crystal, space group, functional, cell volume (Z = 4) [Å³]
ZnCu₃Sr₃, Cmcm, r²SCAN, 697.8